{"formula": "a-Ge0.29Si0.13Sb0.19Se0.39", "xc": "r²SCAN+rVV10", "remark": "a learned potential made the glass", "mass density ρm [g/cc]": 4.61}